{"compound": "L12 TiPt3", "system": "As dopant on a Pt site (As_Pt), 1 in 24", "method": "GGA-PBEsol", "near-Fermi-level density of states (DOS, window half-width ≈ 0.4 eV) [states/eV per atom]": 0.842}
{"compound": "EuPtGe", "space_group": "P213", "method": "r²SCAN", "Eu magnetic moment [μ_B]": 6.82}
{"compound": "tetragonal Ce2CdO2Se2", "space_group": "P42/nmc", "system": "at 600 K", "method": "r²SCAN", "lattice thermal conductivity along the a axis within a single 100 nm grain [W/(m K)]": 2.4, "intragrain lattice thermal conductivity along b for a grain size of 100 nm [W/(m K)]": 2.4, "lattice thermal conductivity along the c axis within a single 100 nm grain [W/(m K)]": 0.53}
{"compound": "tetragonal Ti3WC4", "space_group": "I4/mmm", "method": "r²SCAN", "shear modulus of elasticity [GPa]": 226, "modulus of elasticity [GPa]": 542}
{"compound": "tetragonal phosphorus(V) fluoride (PF5)", "space_group": "I4/m", "method": "r²SCAN+rVV10", "electron effective mass m* [m0]": 0.90}
{"compound": "monoclinic Te4O4Se3S", "space_group": "Cm", "method": "rVV10", "average volume per atom [Å3/atom]": 20.8}
{"compound": "monoclinic Ca8RhAg2", "space_group": "C2/m", "method": "r²SCAN", "worst-axis ρ_0λ [×10⁻¹⁶ Ω m²]": 24.6}
{"compound": "alpha-quartz GeO2", "space_group": "P3121", "system": "Hf on Ge's site next to a vacancy of Ge", "method": "PBE0", "remark": "Hf_Ge–v_Ge(-4) may not be converged; v_Ge(-4) may not be converged; v_Ge can rearrange into a lower defect", "complex binding energy ((Hf_Ge-Vac_Ge)[4−] from Hf_Ge[0] + Vac_Ge[4−], energy cost of separating the pair) [eV]": 1.47}
{"compound": "monoclinic Ca2NiVO6", "space_group": "P21/m", "method": "r²SCAN+U", "ratio of bulk to shear moduli (K/G)": 2.34, "longitudinal speed of sound [km s⁻¹]": 7.67, "v_t [km s⁻¹]": 4.00, "average sound velocity [km s⁻¹]": 4.48, "Θ_D [K]": 607, "κ_ph,min [W/(m K)]": 1.8}
{"compound": "In3AlN4", "space_group": "Cm", "method": "r²SCAN", "remark": "signs depend on the cell's orientation", "piezoelectric coefficient d11 [pC/N]": 2.2, "piezoelectric coefficient d12 [pC/N]": -3.7, "piezoelectric coefficient d13 [pC/N]": 1.1, "piezoelectric coefficient d15 [pC/N]": 8.0, "piezoelectric coefficient d24 [pC/N]": 0.3, "piezoelectric coefficient d26 [pC/N]": -8.0}
{"compound": "trigonal K2CuIrH6", "space_group": "P-3m1", "system": "+0.5% biaxial strain in the (0001) plane", "method": "PBEsol+SOC", "remark": "without LO-TO splitting", "highest optical phonon frequency at Γ [cm⁻¹]": 1941}
{"compound": "hexagonal DyMg2Cu9", "space_group": "P63/mmc", "method": "r²SCAN", "absorption cross section per unit volume of a small sphere in water from 400 to 700 nm [μm²/μm³]": 23, "absorption cross section per unit volume of a small sphere in water from 700 to 1350 nm [μm²/μm³]": 2.0}
{"compound": "hexagonal BaBe3O4", "space_group": "P6322", "method": "HSE", "calculated minimum direct band gap [eV]": 5.94}
{"compound": "monoclinic Ge2AsTe6", "space_group": "C2/c", "method": "r²SCAN+rVV10", "ω_p [eV]": 2.58, "RMS Fermi velocity [×10⁵ m/s]": 4.09, "figure of merit ρ_0λ [×10⁻¹⁶ Ω m²]": 33.1, "minimum plasma energy ħω_p [eV]": 2.22, "maximum plasma energy ħω_p [eV]": 2.90, "ρλ product along the best axis [×10⁻¹⁶ Ω m²]": 25.9}
{"compound": "rhombohedral KCeO2", "space_group": "R-3m", "method": "r²SCAN+U", "mean Bader basin volume V_Bader of K [Å^3]": 19.8, "mean Bader basin volume V_Bader of Ce [Å^3]": 18.6, "mean Bader basin volume V_Bader of O [Å^3]": 16.9}
{"compound": "orthorhombic AgCuPO4", "space_group": "Pbca", "method": "r²SCAN", "calculated band gap [eV]": 1.23}